First-principles data

[SCAN] simple cubic Sn: unit cell volume = 28.39 Å³, number of atoms in the cell = 1
[DFT (r2SCAN)] Cd3Mg2Te5 (C2, No. 5): unit cell volume = 692.1 Å³, number of formula units Z = 2
[PET-OMat-S (machine-learned potential)] Pt2Ni3Al5 (P2/m): unit cell volume = 131.4 Å³, number of formula units Z = 1, volume per atom = 13.14 Å³
[DFT (r2SCAN)] Al6CrLu17O36 (P1, No. 1): unit cell volume = 732.0 Å³, number of formula units Z = 1, volume per atom = 12.20 Å³
[DFT-PBEsol] SrCa5Ni3Si9 (Amm2): unit cell volume = 699.0 Å³, number of formula units Z = 2
[DFT-PBE] BBe2CsF2O3 (R32, No. 155): unit cell volume (hexagonal axes, Z = 3) = 382.6 Å³
[DFT (LDA)] LiY2Ag (P4/mmm): unit cell volume = 91.37 Å³, number of atoms in the cell = 4, volume per atom = 22.84 Å³
[PBE+rVV10L] AlAs2B (P-6m2, No. 187) (remark: doubtful: it relaxed to a cell whose proportions differ from the given one's by over 8%): unit cell volume (Z = 1) = 90.94 Å³